r2SCAN gives CrRu$_3$ intermetallic in P6$_3$/mmc a resistivity times mean free path along worst axis of 11.4 ×10⁻¹⁶ Ω m² and a spin polarisation of current of 21 %.